r²SCAN with HSE06 band edges gives a native nitrogen interstitial (N_i) in ordered Ga0.75Al0.25N in Cm, monoclinic (at the chemical potential limit most favorable to the defect) a formation energy with the Fermi level at midgap of 5.59 eV. r²SCAN+rVV10 with HSE06 band edges predicts that Mg on Cu's site in BiCuS2 in Pnma (in the growth that favours it most) (remark: further charges may be stable) has a formation energy with the Fermi level at midgap of 0.62 eV. r²SCAN with HSE06 band edges gives the tin vacancy (VSn) in wurtz-stannite Li2CdSnS4 (at the chemical potential limit most favorable to the defect) (remark: further charges may be stable) a formation energy with the Fermi level at midgap of 2.30 eV. r²SCAN with HSE06 band edges gives Cl on O's site in clinoenstatite (MgSiO3) in P21/c (site 4e at 0.13 0.02 0.74, in the growth that favours it most) a formation energy with the Fermi level at midgap of 2.05 eV. r²SCAN with HSE06 band edges gives interstitial Ge in Mg2Ge3O8 in C2/m (in the growth that favours it most) a formation energy with the Fermi level at midgap of 3.27 eV. r²SCAN+rVV10 with HSE06 band edges gives Zr on Y's site in YCuTe2 in P3m1 (in the growth that favours it most) a formation energy with the Fermi level at midgap of 1.05 eV. r²SCAN with HSE06 band edges predicts that a native oxygen interstitial (O_i) in double perovskite Ca3WO6 (at the chemical potential limit most favorable to the defect) (remark: further charges may be stable) has a formation energy with the Fermi level at midgap of 2.03 eV. r²SCAN with HSE06 band edges predicts that lithium replacing calcium (LiCa) in BaCa2Si3O9 in P-1, triclinic (most favourable growth environment for this defect, position 2i, (x, y, z) = (0.27, 0.22, 0.49)) (remark: further charges may be stable) has a formation energy with the Fermi level at midgap of 0.11 eV. r²SCAN with HSE06 band edges gives O vacancy in BaHI3O9 in P21/c (site 4e at 0.23 0.63 0.49, in equilibrium with the phases into which the crystal would decompose) (remark: further charges may be stable) a formation energy with the Fermi level at midgap of 1.56 eV. r²SCAN with HSE06 band edges predicts that a native cadmium interstitial (Cd_i) in ordered Hg0.5Cd0.5O in C2/m, monoclinic (atomic chemical potentials pinned by the products of host decomposition) (remark: further charges may be stable; The perfect crystal gains by a distortion that a defect or a carrier set off in the larger supercell, so it is probably unstable at 0 K, and these numbers are for the undistorted form) has a formation energy with the Fermi level at midgap of 2.69 eV. r²SCAN+rVV10 with HSE06 band edges gives germanium replacing arsenic (GeAs) in SbAs3Se6 in P21/m, monoclinic (Wyckoff position 2e (0.91, 0.25, 0.15), at the chemical potential limit most favorable to the defect) a formation energy with the Fermi level at midgap of 0.28 eV. r²SCAN with HSE06 band edges gives fluorine replacing selenium (FSe) in Cu2InAlSe4 in I-42m, tetragonal (at the chemical potential limit most favorable to the defect) a formation energy with the Fermi level at midgap of 1.82 eV. r²SCAN+rVV10 with HSE06 band edges predicts that the calcium vacancy (VCa) in SrCa2BiN in P4/mmm, tetragonal (at the chemical potential limit most favorable to the defect) has a formation energy with the Fermi level at midgap of 1.57 eV. r²SCAN with HSE06 band edges gives antisite phosphorus on the boron sublattice (PB) in wurtzite BP (at the chemical potential limit most favorable to the defect) a formation energy with the Fermi level at midgap of 2.81 eV. r²SCAN+rVV10 with HSE06 band edges gives magnesium replacing copper (MgCu) in chalcostibite-type CuSbSe2 (at the chemical potential limit most favorable to the defect) a formation energy with the Fermi level at midgap of 0.73 eV. r²SCAN+rVV10 with HSE06 band edges gives aluminum replacing silicon (AlSi) in orthorhombic SiSe2 in Ibam, orthorhombic (at the chemical potential limit most favorable to the defect) (remark: further charges may be stable) a formation energy with the Fermi level at midgap of 0.21 eV.